Simulation summary

Formula & Space group & Functional & Formation energy [eV/atom] \\
\hline
1T-HfTe2 & P-3m1 & revPBE+D3 & -0.82 \\
TmMgIn & P-62m & r²SCAN & -0.47 \\